DFT results

## TiMo2TaTe8 (space group P-6m2)
PBEsol results
near-Fermi-level density of states (DOS, window half-width ≈ 0.4 eV): 0.438 states/eV per atom

## Pd2AlSn (space group P21/c)
PBEsol results
near-Fermi-level density of states (DOS, window half-width ≈ 0.4 eV): 0.282 states/eV per atom

## Ca2Cu2PAs (space group P-6m2)
r2SCAN results
near-Fermi-level density of states (DOS, window half-width ≈ 0.4 eV): 0.175 states/eV per atom

## MnFe6Ga6 (space group Immm), point defect Va_Fe[0] (site 2 of 2), calculated in a cell of 26 atoms
HSEsol results
near-Fermi-level density of states (DOS, window half-width ≈ 0.4 eV): 0.292 states/eV per atom
spin polarization around the Fermi energy: -38.02 %
total magnetization of the cell: 35.14 Bohr magnetons
largest on-site spin moment: 4.145 Bohr magnetons

## Ni3Fe (space group P4/nmm)
PBEsol+SOC results
near-Fermi-level density of states (DOS, window half-width ≈ 0.4 eV): 1.319 states/eV per atom
largest on-site spin moment: 2.507 Bohr magnetons
maximum magnitude of the site-projected orbital moment: 0.056 Bohr magnetons
measured: Ni3Fe (Cu3Au type (L1_2), Pm-3m): ordered moment 2.97 μB (for Fe, 298 K, neutron diffraction and magnetization)

## Zr5Ti2N7 (space group I4/mmm), Nb substituting for Ti, 10% Nb
GAM results
near-Fermi-level density of states (DOS, window half-width ≈ 0.4 eV): 0.420 states/eV per atom

## Au9CuIn2 (space group P4/mmm), point defect In_Au[0] (site 4 of 4), calculated in a cell of 24 atoms
PBEsol results
remark: doubtful
near-Fermi-level density of states (DOS, window half-width ≈ 0.4 eV): 0.336 states/eV per atom

## TaNi7 (space group P-6m2), Pd substituting for Ni (site 1 of 3), 1 in 21
HSE12 results
near-Fermi-level density of states (DOS, window half-width ≈ 0.4 eV): 0.506 states/eV per atom

## Si3C (space group P3m1), at 12 GPa
PBEsol results
near-Fermi-level density of states (DOS, window half-width ≈ 0.4 eV): 0.297 states/eV per atom

## Ta3NbW4 (space group Pmmm), point defect Va_Ta[0] (site 1 of 2), calculated in a cell of 32 atoms
mTASK results
near-Fermi-level density of states (DOS, window half-width ≈ 0.4 eV): 0.708 states/eV per atom

## La2ScZn3Ga4 (space group C222)
r2SCAN results
near-Fermi-level density of states (DOS, window half-width ≈ 0.4 eV): 0.374 states/eV per atom

## BaZn2Bi2 (space group I4/mmm)
BLYP results
near-Fermi-level density of states (DOS, window half-width ≈ 0.4 eV): 0.268 states/eV per atom

## Ti6InGaN2 (space group Fm-3m)
LAK results
near-Fermi-level density of states (DOS, window half-width ≈ 0.4 eV): 1.111 states/eV per atom

## CuSbTe (space group P213)
v2-sregTM results
near-Fermi-level density of states (DOS, window half-width ≈ 0.4 eV): 0.518 states/eV per atom

## Cr2TiTe2Se2 (space group P21/m), 2/2 SL
vdW-DF2 results
near-Fermi-level density of states (DOS, window half-width ≈ 0.4 eV): 0.550 states/eV per atom
spin polarization around the Fermi energy: 40.32 %
largest on-site spin moment: 3.267 Bohr magnetons

## Ba2YCu4O8 (space group Cmmm), Li substituting for Cu (site 1 of 2), 12.5% Li
MS1 results
near-Fermi-level density of states (DOS, window half-width ≈ 0.4 eV): 0.241 states/eV per atom

## MoZr5N5 (space group C2/m)
LDA results
near-Fermi-level density of states (DOS, window half-width ≈ 0.4 eV): 0.512 states/eV per atom

## Ag3AlS4 (space group Amm2)
r2SCAN results
near-Fermi-level density of states (DOS, window half-width ≈ 0.4 eV): 0.545 states/eV per atom
energy per atom referenced to the I-42m atomic arrangement: 13.49 meV/atom

## B2 nickel monoaluminide (space group Pm-3m), point defect Pd_Al, site fraction 1/16
PBEsol results
near-Fermi-level density of states (DOS, window half-width ≈ 0.4 eV): 0.456 states/eV per atom

## NbNi7 (space group P-6m2), point defect Al_Ni (site 3 of 3), site fraction 1/21
HSE06 results
near-Fermi-level density of states (DOS, window half-width ≈ 0.4 eV): 0.492 states/eV per atom

## Sn3Ge3Si8 (space group P1), point defect Va_Si[0] (site 1 of 8), calculated in a cell of 42 atoms
HSE06 results
near-Fermi-level density of states (DOS, window half-width ≈ 0.4 eV): 0.113 states/eV per atom

## Sn4Zn4Te3Se5 (space group Cmm2), Cmm2-ordered, unlike-pair fraction 58%
r²SCAN+rVV10 results
near-Fermi-level density of states (DOS, window half-width ≈ 0.4 eV): 0.107 states/eV per atom

## Mg2Ir5ZnB2 (space group P4/mbm), point defect Cu_Ir (14-fold site), site fraction 1/20
PBEsol results
near-Fermi-level density of states (DOS, window half-width ≈ 0.4 eV): 0.348 states/eV per atom

## Mg3AlB8 (space group P6/mmm)
LDA results
near-Fermi-level density of states (DOS, window half-width ≈ 0.4 eV): 0.192 states/eV per atom

## ZrW2AlC2 (space group P63/mmc)
LAK results
near-Fermi-level density of states (DOS, window half-width ≈ 0.4 eV): 0.436 states/eV per atom

## MgFe2O3 (space group Immm)
PBEsol results
near-Fermi-level density of states (DOS, window half-width ≈ 0.4 eV): 0.440 states/eV per atom
spin polarization around the Fermi energy: -78.67 %
maximum zone-centre phonon frequency ω_max of the modelled cell: 494.1 cm^-1
largest on-site spin moment: 3.494 Bohr magnetons

## zirconium monogermanide (ZrGe) (space group Pnma), point defect Ga_Ge, site fraction 1/16
r2SCAN results
near-Fermi-level density of states (DOS, window half-width ≈ 0.4 eV): 0.321 states/eV per atom

## CrPd6In (space group P4/mmm)
GAM results
near-Fermi-level density of states (DOS, window half-width ≈ 0.4 eV): 0.892 states/eV per atom
largest on-site spin moment: 3.288 Bohr magnetons

## ScAsTe (space group P4/nmm)
PBEsol results
near-Fermi-level density of states (DOS, window half-width ≈ 0.4 eV): 0.316 states/eV per atom

## YAuSi (space group P63/mmc), point defect Va_Y[0], calculated in a cell of 24 atoms
OFR2 results
near-Fermi-level density of states (DOS, window half-width ≈ 0.4 eV): 0.498 states/eV per atom

## V4PS8 (space group F-43m), point defect Cr_V, site fraction 1/8
PBEsol results
near-Fermi-level density of states (DOS, window half-width ≈ 0.4 eV): 0.566 states/eV per atom
spin polarization around the Fermi energy: -0.83 %
total magnetization of the cell: 3.314 Bohr magnetons
largest on-site spin moment: 0.619 Bohr magnetons

## MgIr4Zn2Ga (space group P4/mmm), point defect Ge_Ga, site fraction 1/4
r²SCAN+SOC results
near-Fermi-level density of states (DOS, window half-width ≈ 0.4 eV): 0.489 states/eV per atom